Na4CaSi2Te6 [C2, no. 5]
functional: r2SCAN+SOC
energy separation of the spin-split valence bands: 22 meV
VB spin-splitting coefficient α: 0.17 eV Å
spin-splitting energy ΔE (CB): 27 meV

C20H14N4O4 [P-1]
functional: r2SCAN+SOC
r2SCAN gap with SOC: 1.54 eV